DFT results

Within r2SCAN, ordered ZrAs0.75P0.25 (space group R-3m, rhombohedral) is found to have a plasma frequency ωp of 4.40 eV, a square root of the mean-square Fermi velocity of 5.64 ×10⁵ m/s, a ρ0λ product of 15.7 ×10⁻¹⁶ Ω m², a lowest plasma frequency ωp of 3.01 eV, a largest intraband plasma frequency of 4.96 eV and a product of resistivity and electron mean free path along the most favourable axis of 12.7 ×10⁻¹⁶ Ω m².
Nb5S2 (space group C2/c, monoclinic) was studied in r2SCAN, where its plasma frequency ωp equals 2.89 eV, its square root of the mean-square Fermi velocity equals 2.81 ×10⁵ m/s, its ρ0λ product equals 17.9 ×10⁻¹⁶ Ω m², its lowest plasma frequency ωp equals 2.06 eV, its largest intraband plasma frequency equals 3.41 eV and its product of resistivity and electron mean free path along the most favourable axis equals 13.1 ×10⁻¹⁶ Ω m².
Within r2SCAN, SrNiGa6 (space group P4/mmm, tetragonal) is found to have a plasma frequency ωp of 5.52 eV, a square root of the mean-square Fermi velocity of 9.37 ×10⁵ m/s, a ρ0λ product of 15.8 ×10⁻¹⁶ Ω m², a lowest plasma frequency ωp of 3.88 eV, a largest intraband plasma frequency of 6.18 eV and a product of resistivity and electron mean free path along the most favourable axis of 12.8 ×10⁻¹⁶ Ω m².
Within r2SCAN, KCa(CO3)2 (space group C2/c, monoclinic) is found to have a plasma frequency ωp of 0.82 eV, a square root of the mean-square Fermi velocity of 1.00 ×10⁵ m/s, a ρ0λ product of 79.7 ×10⁻¹⁶ Ω m², a lowest plasma frequency ωp of 0.40 eV, a largest intraband plasma frequency of 1.07 eV and a product of resistivity and electron mean free path along the most favourable axis of 49.4 ×10⁻¹⁶ Ω m².
Sr2Pt3AgSb4 (space group P-4m2, tetragonal) was studied in r2SCAN, where its plasma frequency ωp equals 4.02 eV, its square root of the mean-square Fermi velocity equals 6.89 ×10⁵ m/s, its ρ0λ product equals 22.6 ×10⁻¹⁶ Ω m², its lowest plasma frequency ωp equals 3.22 eV, its largest intraband plasma frequency equals 4.37 eV and its product of resistivity and electron mean free path along the most favourable axis equals 19.1 ×10⁻¹⁶ Ω m².
FeCoPt2 (space group P4/mmm, tetragonal) was studied in r2SCAN, where its plasma frequency ωp equals 6.39 eV, its square root of the mean-square Fermi velocity equals 7.06 ×10⁵ m/s, its ρ0λ product equals 10.5 ×10⁻¹⁶ Ω m², its lowest plasma frequency ωp equals 6.35 eV, its largest intraband plasma frequency equals 6.48 eV and its product of resistivity and electron mean free path along the most favourable axis equals 9.56 ×10⁻¹⁶ Ω m².
Within r2SCAN, MnRhGa2 (space group P4/mmm, tetragonal) is found to have a plasma frequency ωp of 4.05 eV, a square root of the mean-square Fermi velocity of 4.39 ×10⁵ m/s, a ρ0λ product of 14.5 ×10⁻¹⁶ Ω m², a lowest plasma frequency ωp of 3.67 eV, a largest intraband plasma frequency of 4.73 eV and a product of resistivity and electron mean free path along the most favourable axis of 10.4 ×10⁻¹⁶ Ω m².
BaCuMg2S4 (space group Cmcm, orthorhombic) was studied in r2SCAN, where its plasma frequency ωp equals 1.74 eV, its square root of the mean-square Fermi velocity equals 2.12 ×10⁵ m/s, its ρ0λ product equals 36.3 ×10⁻¹⁶ Ω m², its lowest plasma frequency ωp equals 0.83 eV, its largest intraband plasma frequency equals 2.49 eV and its product of resistivity and electron mean free path along the most favourable axis equals 18.0 ×10⁻¹⁶ Ω m².